Computed values

| Compound | Symmetry | Method | Result |
|---|---|---|---|
| Li4ZnCd3As4 | P-43m | DFT (PBEsol) | unit-cell volume 232.6 Å³; number of atoms in the cell 12 |
| Cu2Co3O4 | I-42m | r2SCAN+U | unit-cell volume (Z = 2) 218.5 Å³; volume per atom 12.14 Å³ |
| Gd2Pt7SiP3 | I-4m2 | PBE+U | unit-cell volume 448.2 Å³; number of formula units Z 2 |
| NiCuGaAl | F-43m | DFT (r2SCAN) | unit-cell volume (Z = 4) 197.1 Å³ |
| Rb3OCl | Pnma | DFT (r2SCAN) | unit-cell volume 592.0 Å³; number of formula units Z 4 |
| Na2BaSb4O8 | P-4 | DFT (r2SCAN) | unit-cell volume (Z = 1) 350.2 Å³ |
| BaPt2GeBi | P2_1/m | PET-MAD-S 1.6 (machine-learned potential) | unit-cell volume (10 atoms) 235.4 Å³ |
| TaCu3Al2 | P6_3/mmc | GAM | unit-cell volume 168.7 Å³; number of formula units Z 2; volume per atom 14.05 Å³ |
| NbVB3 | Cmcm | DFT (r2SCAN) | unit-cell volume (Z = 4) 183.4 Å³ |
| C3H12AlN | R3m | r2SCAN+D3(BJ)-ATM | unit-cell volume (hexagonal axes, Z = 3) 476.2 Å³; volume per atom 9.337 Å³ |
| TaSi | P-6m2 | DFT (r2SCAN) | unit-cell volume (Z = 1) 31.70 Å³ |
| Pb5CdSe3Te3 | P3m1 | DFT (PBEsol) | unit-cell volume 355.8 Å³; number of atoms in the cell 12 |
| Ca3YLu2Ir6 | Cmmm | hybrid DFT (HSE06) | unit-cell volume (24 atoms) 462.7 Å³; volume per atom 19.28 Å³ |
| SrSn2As2 | R-3m | DFT (r2SCAN) | unit-cell volume (hexagonal axes, 15 atoms) 420.9 Å³ |
| Mg2Mn3Mo5N10 | R3m | DFT (r2SCAN) | unit-cell volume (hexagonal axes, Z = 3) 592.2 Å³; volume per atom 9.870 Å³ |
| (PCl4)(SeCl5) | P4/nmm | r2SCAN+D4 | unit-cell volume 585.9 Å³; number of formula units Z 2 |
| GaAlNP | R3m | PET-MAD-S 1.6 (machine-learned potential) | unit-cell volume (hexagonal axes, 12 atoms) 185.6 Å³ |
| Cd2SeTe | P-4m2 | AM05 | unit-cell volume 126.5 Å³; number of formula units Z 1 |
| HfZrS4 | C2/c | HSE06+D3 | unit-cell volume (24 atoms) 552.0 Å³ |
| Sn4SSeTe2 | Pm | r2SCAN+rVV10 | unit-cell volume 235.1 Å³; number of formula units Z 1 |
| Sb10Se3 | R-3m | r2SCAN+rVV10 | unit-cell volume (hexagonal axes) 1149 Å³; number of formula units Z 3 |
| MgCdSSe | P3m1 | AM05 | unit-cell volume 103.9 Å³; number of atoms in the cell 4 |
| BaCa3Si8 | R32 | HISS | unit-cell volume (hexagonal axes) 803.1 Å³; number of formula units Z 3; volume per atom 22.31 Å³ |
| MgZn2SSe2 | Imm2 | r2SCAN+D3(BJ)-ATM | unit-cell volume 269.6 Å³; number of formula units Z 2; volume per atom 22.46 Å³ |